Tl₂BaSnTe₄ [I4̄2d]; Boltzmann equation in r2SCAN+rVV10 (remark: without scattering by electrons; metallic, and in good metals electrons carry most of the heat; the lattice part leaves out scattering by electrons, so may be too high); max/min LTC anisotropy at room temperature (DFT-r2SCAN + BTE) 1.37; lowest directional κ_L at room temperature (r2SCAN, phonon BTE) 0.35 W/(m·K); direction-averaged lattice thermal conductivity κ_L at room temperature from dispersion-corrected r2SCAN 0.39 W/(m·K)
bilayer NaTaCl6; r2SCAN+rVV10; energy per unit area required to separate the layers 0.219 J m-2; k_s 15.0 GPa/nm; interlayer gap measured between outermost atom centers 0.130 Å
amorphous Ta82La18 oxide; r2SCAN+rVV10 (remark: a learned potential made the glass); mass density ρ_m 7.446 g/cc; tensile modulus 83.687 GPa; ⟨CN_cation⟩ 6.006; mean bond length ⟨d⟩ 2.084 Å; formation energy relative to the pure elements -3.173 eV atom⁻¹
Ti₂VSi₆ [C222]; DFT (LDA) (remark: doubtful: it includes the strain energy of another functional's geometry); E_f -0.58 eV atom⁻¹
MgTeO₄ (010) surface [P2/c], 2 O termination above Mg; DFT-r2SCAN; surface energy γ 0.95 J m-2
Li3Ag5F8 [R-3m]; r2SCAN + spin-orbit coupling; r²SCAN bandgap including SOC 0.12 eV
cesium bismuth bromide perovskite, conduction electrons; r2SCAN + spin-orbit coupling; thermoelectric power (TEP) at room temperature with doping of 1e+18 per cubic centimetre -460 uV/K; thermoelectric power (TEP) at room temperature with doping of 1e+19 per cubic centimetre -267 uV/K; thermoelectric power (TEP) at room temperature with doping of 1e+20 per cubic centimetre -110 uV/K; thermoelectric power (TEP) at room temperature with doping of 1e+21 per cubic centimetre -22 uV/K
F-43m CdS(110) on Fm-3m KI(110); r2SCAN+rVV10; work per unit area to separate the interface into two free surfaces 0.354 J m-2; shortest interatomic distance across the interface 2.99 Å; interface dipole Δ 1.48 eV
Ca3Mg5Si8O24 [P1]; DFT-r2SCAN; calculated VBM–CBM gap 5.72 eV
Rb₃Sc₃TiSe₈ [R3̄m]; r2SCAN+rVV10; electron effective mass for density of states calculations 2.0 mₑ; effective density of states in the conduction band at room temperature 7.2e+19 per cm³; energy separation to the next conduction band 0.02 eV; effective mass of a hole (m*_h) 0.53 mₑ; DOS effective mass m*_DOS (holes) 1.4 mₑ; valence-band effective DOS at room temperature 4.3e+19 per cm³
Sc6MnAs2 [P-62m]; DFT-r2SCAN; energy released on H₂ uptake 2.17 eV per molecule; first-step gravimetric H₂ capacity 1.06 %
Rb₂Ag₂PuS₄ [C2/m]; DFT-HSE06; calculated smallest direct band-gap energy E_g,dir 1.38 eV